First-principles data

DFT-PBEsol predicts that chalcopyrite cadmium tin arsenide (remark: doubtful: differences from other cells or methods may come from unequal k-meshes, smearings or other settings) has a wavenumber of the lowest-lying optical phonon at the Brillouin zone centre (negative if imaginary) of 40.07 cm⁻¹.

DFT-r2SCAN gives AgLa₂Y (I-4m2) (on the lattice of MgLa2Y) a wavenumber of the lowest-lying optical phonon at the Brillouin zone centre (negative if imaginary) of -47.83 cm⁻¹.

DFT-r2SCAN gives Pb7Sn3 (C2/m) a wavenumber of the lowest-lying optical phonon at the Brillouin zone centre (negative if imaginary) of 19.67 cm⁻¹.

DFT-r2SCAN predicts that L10 PdCu (P4/mmm) has a wavenumber of the lowest-lying optical phonon at the Brillouin zone centre (negative if imaginary) of 212.8 cm⁻¹.

vdW-DF gives Mg2AuAs (Fm-3m) a wavenumber of the lowest-lying optical phonon at the Brillouin zone centre (negative if imaginary) of 60.95 cm⁻¹.

DFT-r2SCAN gives In3Ga2Bi5 (R3m) a wavenumber of the lowest-lying optical phonon at the Brillouin zone centre (negative if imaginary) of 19.89 cm⁻¹.

DFT-r2SCAN gives MgHfO3 (R3c) a wavenumber of the lowest-lying optical phonon at the Brillouin zone centre (negative if imaginary) of 159.9 cm⁻¹, a mean clamped-ion dielectric constant of 3.838, a polarization-averaged long-wavelength refractive index of 1.959 and an optical birefringence (extraordinary minus ordinary) of -0.026.

DFT-r2SCAN predicts that Nb2CSb MAX phase (P63/mmc) has a wavenumber of the lowest-lying optical phonon at the Brillouin zone centre (negative if imaginary) of 87.01 cm⁻¹.

PET-OMAD-S (machine-learned potential) gives LuPt2Al3 (P6/mmm) a wavenumber of the lowest-lying optical phonon at the Brillouin zone centre (negative if imaginary) of -33.03 cm⁻¹.

DFT (LDA) gives RbY₂AgS₄ (P-6m2) a wavenumber of the lowest-lying optical phonon at the Brillouin zone centre (negative if imaginary) of -31.07 cm⁻¹.

DFT-HSE06 gives ordered Hg₀.₅Mg₀.₅Se₀.₇₅Te₀.₂₅ (P-4m2) (-0.8% biaxial strain in the (100) plane) a wavenumber of the lowest-lying optical phonon at the Brillouin zone centre (negative if imaginary) of 18.27 cm⁻¹.

r2SCAN+rVV10 predicts that SnBiO₂I (I4mm) has a wavenumber of the lowest-lying optical phonon at the Brillouin zone centre (negative if imaginary) of 65.23 cm⁻¹, an average κL at 300 K of 3.932 W m-1 K-1, a lattice thermal conductivity perpendicular to the c axis at 300 K of 5.408 W m-1 K-1, a lattice thermal conductivity parallel to c (300 K) of 0.979 W m-1 K-1 and an isotopically pure lattice thermal conductivity κ_pure at 300 K, averaged over x, y and z of 3.940 W m-1 K-1.

DFT-HSE06 predicts that Sc₂PdAg (P4/mmm) has a wavenumber of the lowest-lying optical phonon at the Brillouin zone centre (negative if imaginary) of 89.32 cm⁻¹.

rVV10 predicts that TiMo₃S₄Te₄ (P3m1) has a wavenumber of the lowest-lying optical phonon at the Brillouin zone centre (negative if imaginary) of 14.31 cm⁻¹.

DFT-HSE06 predicts that CsRbLi4AsP (Pmm2) has a wavenumber of the lowest-lying optical phonon at the Brillouin zone centre (negative if imaginary) of 38.75 cm⁻¹.

DFT-r2SCAN gives Mn2As (P4/nmm) (on the lattice of Mn2Sb) (remark: doubtful) a wavenumber of the lowest-lying optical phonon at the Brillouin zone centre (negative if imaginary) of 81.89 cm⁻¹.

DFT-HSE06 gives HfZr2Ni (P4/mmm) a wavenumber of the lowest-lying optical phonon at the Brillouin zone centre (negative if imaginary) of 98.08 cm⁻¹.

DFT-r2SCAN predicts that Sn₂Te₅ (C2/m) has a wavenumber of the lowest-lying optical phonon at the Brillouin zone centre (negative if imaginary) of 20.67 cm⁻¹.

PET-OMat-S+D3(BJ) (machine-learned potential) gives As₂S₂Se (R-3m) a wavenumber of the lowest-lying optical phonon at the Brillouin zone centre (negative if imaginary) of -44.02 cm⁻¹.

PBEsol+D3(BJ) gives nitrogen (N) (C2/c) (at 4 GPa) a wavenumber of the lowest-lying optical phonon at the Brillouin zone centre (negative if imaginary) of 100.9 cm⁻¹.

PET-OMAD-S (machine-learned potential) predicts that Cd₄Hg₂STe₅ (P3m1) (+2% biaxial strain in the (0001) plane, other dimensions held) has a wavenumber of the lowest-lying optical phonon at the Brillouin zone centre (negative if imaginary) of 14.94 cm⁻¹.

DFT-r2SCAN predicts that Ga₆N₅P (P31m) has a wavenumber of the lowest-lying optical phonon at the Brillouin zone centre (negative if imaginary) of 126.6 cm⁻¹, an average κL at 300 K of 80.10 W m-1 K-1, a lattice thermal conductivity perpendicular to the c axis at 300 K of 76.36 W m-1 K-1, a lattice thermal conductivity parallel to c (300 K) of 87.59 W m-1 K-1 and an isotopically pure lattice thermal conductivity κ_pure at 300 K, averaged over x, y and z of 86.78 W m-1 K-1.

SevenNet-l3i5+D3(BJ) (machine-learned potential) gives SrSnSO₆ (P312) a wavenumber of the lowest-lying optical phonon at the Brillouin zone centre (negative if imaginary) of 110.2 cm⁻¹.

PET-OMat-S (machine-learned potential) gives ordered In₀.₇₅Al₀.₂₅P₀.₅As₀.₅ (R3m) a wavenumber of the lowest-lying optical phonon at the Brillouin zone centre (negative if imaginary) of 38.95 cm⁻¹.